With r2SCAN, we obtain for Y3Si5ON9 (space group Pbcm) an electron Frohlich coupling of 2.18, an electron polaron binding of 155 meV, an electron polaron mass of 1.6 m_e, a hole Frohlich coupling of 2.14, a hole polaron binding of 151 meV and a hole polaron mass of 1.5 m_e.

With r2SCAN+U shifted to the HSE06 gap, we obtain for MnPdRuO6 (space group C2/c) a calculated onset above band gap of 0.15 eV, an onset of direct absorption at 10 per μm of 1.87 eV, a direct absorption at 589 nm of 21 per μm and an efficiency of an ideal solar cell 0.5 μm thick by direct absorption of 25.8 %.

Calculations on rhombohedral ordered NaIn0.75Ga0.25S2 (space group R-3m, No. 166) with r2SCAN yield an electrons per atom (filled shells, In 5s) of 0.9, a band centre from the valence band top (filled shells, In 5s) of -5.57 eV, an electrons per atom (filled shells, In 5p) of 1.6, an electrons per atom (filled shells, Ga 4s) of 1.0, a band centre from the valence band top (filled shells, Ga 4s) of -6.19 eV and an electrons per atom (filled shells, Ga 4p) of 1.7.

Calculations on tetragonal CdNiPtO4 (space group P4122, No. 91) with r2SCAN+U yield a volume of 12.1 Å³ per atom.

Calculations on cubic Ta3Cr3N (space group Fd-3m, No. 227) with PBEsol yield a formation energy of -0.51 eV per atom.

As measured, CsH2PO4 (P21/m) has a formation enthalpy of -374 kcal/mol (298 K). With r2SCAN, we obtain for CsH2PO4 (space group P21/m) a formation energy of -1.96 eV per atom.

Calculations on tetragonal Ti5Si4 (space group P41212, No. 92) with r2SCAN yield a mean Bader basin volume (Ti) of 10.7 Å³ and a mean Bader basin volume (Si) of 20.6 Å³.

With r2SCAN+U, we obtain for triclinic Ca4Al3CrSiBO14 (space group P1, No. 1) a mean Bader basin volume (Ca) of 12.1 Å³, a mean Bader basin volume (Al) of 3.5 Å³, a mean Bader basin volume (Cr) of 8.2 Å³, a mean Bader basin volume (Si) of 2.8 Å³, a mean Bader basin volume (B) of 1.3 Å³ and a mean Bader basin volume (O) of 15.6 Å³.